Calculated properties

crystal; symmetry; theory; remark; total magnetization per formula unit [Bohr magnetons]
monoclinic Cd3Pt6CoNi2; C2/m, no. 12; r²SCAN; another spin order may be lower; 4.9
monoclinic ZnTiNb2O8; C2/c, no. 15; HSE; -; 0.00